{"compound": "(11-20)-oriented Sr2RhGa surface", "space_group": "R3m", "system": "8.6 Å film", "method": "DFT-HSE06", "work function [eV]": 2.82}
{"compound": "(100)-oriented BaRhP surface", "space_group": "P213", "method": "DFT-r2SCAN", "work function [eV]": 2.73}
{"compound": "(101)-oriented Ca5Zn4Ga surface", "space_group": "P4/mmm", "system": "14.2 Å film", "method": "DFT-HSE06", "work function [eV]": 3.16}
{"compound": "SnAsSe3", "system": "2D slab, two layers, turned 180°, Se over Se", "method": "DFT (LDA)", "work function [eV]": 5.33}
{"compound": "Ca3Ga4Ge2", "space_group": "C2/m", "system": "(201) surface, ending in Ga over GaGe", "method": "DFT-r2SCAN", "work function [eV]": 4.78}
{"compound": "HfZr3N4", "space_group": "R-3m", "system": "(0001) surface, ending in half a plane of Zr over N, Zr and N", "method": "DFT-r2SCAN", "work function [eV]": 3.87}
{"compound": "(110)-oriented La3AuZn2 surface", "space_group": "P4/mmm", "system": "10.5 Å film", "method": "DFT-HSE06", "work function [eV]": 2.92}
{"compound": "(011)-oriented NbReSi surface", "space_group": "Ima2", "system": "a half-occupied layer of Nb termination above Nb and 2 Si", "method": "DFT-r2SCAN", "work function [eV]": 4.34}
{"compound": "BeZnSn2As4", "space_group": "I-42m", "system": "(100) surface, 8.7 Å film", "method": "DFT (LDA)", "work function [eV]": 4.52}
{"compound": "(110)-oriented ordered Zr0.125Ti0.875N surface", "space_group": "Fm-3m", "system": "ZrTi3N4 termination above Ti4N4", "method": "DFT-r2SCAN", "work function [eV]": 2.83}
{"compound": "FeCoPI", "system": "2D slab, +2% biaxial strain in its plane", "method": "rSCAN", "remark": "doubtful", "work function [eV]": 3.17}
{"compound": "CaCuIn2", "space_group": "Cmcm", "system": "(001) surface, ending in half a plane of In over CaCu", "method": "DFT-r2SCAN", "work function [eV]": 3.95}
{"compound": "(101)-oriented BeSnSb2 surface", "space_group": "I-42d", "system": "Sb termination above Be", "method": "r²SCAN+rVV10", "work function [eV]": 4.99}
{"compound": "(001)-oriented La2Au4Ag3 surface", "space_group": "Fmmm", "system": "21.7 Å film", "method": "HSE12", "work function [eV]": 3.70}
{"compound": "(100)-oriented cubic Laves phase EuRh2 surface", "system": "a half-occupied layer of Eu termination above 2 Rh", "method": "DFT-r2SCAN", "work function [eV]": 3.24}
{"compound": "(101)-oriented C16 Zr2Ni surface", "space_group": "I4/mcm", "system": "no spin", "method": "r²SCAN+rVV10", "work function [eV]": 3.61}
{"compound": "(100)-oriented HfPd2Cu surface", "space_group": "Pmmn", "system": "9.1 Å film", "method": "DFT-HSE06", "work function [eV]": 4.37}
{"compound": "(100)-oriented Y2PtSn surface", "space_group": "P21/m", "system": "Y termination above Y and PtSn", "method": "DFT-r2SCAN", "work function [eV]": 3.14}
{"compound": "BaRhIrO6", "space_group": "P312", "system": "(10-10) surface, ending in Rh over 2 O", "method": "DFT-r2SCAN", "work function [eV]": 5.24}
{"compound": "Ac2Ga2Te", "space_group": "R-3m", "system": "(01-15) surface", "method": "r²SCAN+D4", "work function [eV]": 3.14}
{"compound": "(11-20)-oriented Fe6Al7 surface", "space_group": "R-3m", "method": "DFT-r2SCAN", "work function [eV]": 4.44}
{"compound": "ScGe", "space_group": "Pnma", "system": "(001) surface, 5.4 Å film", "method": "DFT-r2SCAN", "work function [eV]": 3.62}
{"compound": "(103)-oriented Ta2W surface", "space_group": "I4/mmm", "method": "DFT-r2SCAN", "work function [eV]": 4.89}
{"compound": "VIr3", "space_group": "Pm-3m", "system": "(311) surface, 3.4 Å film", "method": "DFT-HSE06", "work function [eV]": 4.62}
{"compound": "(001)-oriented CrTa2O7 surface", "space_group": "I-4m2", "method": "DFT-r2SCAN", "work function [eV]": 8.22}
{"compound": "SrCa2Ag2Al7", "space_group": "R-3m", "system": "(0001) surface, ending in Ca over 3 Al", "method": "DFT-r2SCAN", "work function [eV]": 1.68}
{"compound": "(111)-oriented spinel MgRh2O4 surface", "system": "a half-occupied layer of Rh termination above Mg", "method": "DFT-r2SCAN", "work function [eV]": 3.50}
{"compound": "(001)-oriented HfGe surface", "space_group": "Fm-3m", "system": "10.7 Å film", "method": "r²SCAN+SOC", "remark": "doubtful", "work function [eV]": 4.41}
{"compound": "(0001)-oriented Fe3Ni surface", "space_group": "R-3m", "system": "5.7 Å film", "method": "DFT-PBEsol", "work function [eV]": 4.15}
{"compound": "(111)-oriented Ti2CrRh surface", "space_group": "Fm-3m", "method": "DFT-r2SCAN", "work function [eV]": 3.54}
{"compound": "(011)-oriented Mg5In6Sn surface", "space_group": "Immm", "system": "a half-occupied layer of Sn termination above In", "method": "DFT-r2SCAN", "work function [eV]": 4.00}
{"compound": "(10-11)-oriented AgBi3 surface", "space_group": "R-3m", "method": "r²SCAN+rVV10", "work function [eV]": 4.13}